Calculated properties

compound & space group & functional & result \\
\hline
Li$_{4}$MgO$_{6}$Se & #5 & r2SCAN & average Bader charge of Li 0.90 e; average Bader charge of Mg 1.75 e; average Bader charge of Se 2.85 e; average Bader charge of O -1.37 e \\
Li2SO4 & Cmcm & r2SCAN & average Bader charge of Li 0.92 e; average Bader charge of S 4.08 e; average Bader charge of O -1.48 e \\
Ni$_{12}$Sb$_{3}$Sn & #123 & r2SCAN & average Bader charge of Ni -0.13 e; average Bader charge of Sn 0.56 e; average Bader charge of Sb 0.32 e \\
AsCoOSm & #129 & r2SCAN & average Bader charge of Sm 2.05 e; average Bader charge of Co 0.05 e; average Bader charge of As -0.73 e; average Bader charge of O -1.38 e \\
C13H9AgN4O3 & Cc & r²SCAN+rVV10 & average Bader charge of Ag 0.65 e; average Bader charge of C 0.25 e; average Bader charge of O -0.58 e; average Bader charge of N -0.75 e; average Bader charge of H 0.09 e \\
La5Ga3 & P4/ncc & r2SCAN & average Bader charge of La 1.00 e; average Bader charge of Ga -1.66 e \\
Co$_{2}$Se$_{13}$Ta$_{4}$ & #12 & r²SCAN+rVV10 & average Bader charge of Co 0.24 e; average Bader charge of Ta 1.74 e; average Bader charge of Se -0.57 e \\
FrHgLaS$_{3}$ & #63 & r²SCAN+rVV10 & average Bader charge of Fr 0.84 e; average Bader charge of La 1.92 e; average Bader charge of Hg 0.39 e; average Bader charge of S -1.05 e \\
Cs$_{6}$O$_{5}$Pb$_{2}$ & #2 & r²SCAN+rVV10 & average Bader charge of Cs 0.78 e; average Bader charge of Pb 0.95 e; average Bader charge of O -1.32 e \\
C2H8B2F6LiNO & Cmcm & r²SCAN+rVV10 & average Bader charge of Li 0.92 e; average Bader charge of B 2.46 e; average Bader charge of C 0.26 e; average Bader charge of O -1.26 e; average Bader charge of N -1.57 e; average Bader charge of H 0.20 e \\
ordered TaW$_{0.5}$Mo$_{0.5}$ & #123 & r2SCAN & average Bader charge of Ta 0.63 e; average Bader charge of W -0.73 e; average Bader charge of Mo -0.53 e \\
C$_{4}$H$_{16}$Cl$_{4}$CuN$_{2}$O$_{2}$ & #15 & r²SCAN+rVV10 & average Bader charge of N -1.12 e; average Bader charge of H 0.32 e; average Bader charge of Cu 0.98 e; average Bader charge of C 0.28 e; average Bader charge of O -1.23 e; average Bader charge of Cl -0.65 e \\
ordered BaMg$_{2.5}$Zn$_{1.5}$ & #72 & r2SCAN & average Bader charge of Ba 1.14 e; average Bader charge of Mg 0.75 e; average Bader charge of Zn -2.01 e \\
AsGa$_{3}$S$_{3}$ & #8 & r2SCAN & average Bader charge of Ga 1.13 e; average Bader charge of As -0.77 e; average Bader charge of S -0.87 e \\
Nd$_{3}$S$_{8}$Tl$_{4}$Tm & #166 & r²SCAN+rVV10 & average Bader charge of Tl 0.61 e; average Bader charge of Nd 1.94 e; average Bader charge of Tm 1.98 e; average Bader charge of S -1.28 e \\
C$_{20}$H$_{30}$Se & #5 & r²SCAN+rVV10 & average Bader charge of C -0.03 e; average Bader charge of H 0.01 e; average Bader charge of Se 0.10 e \\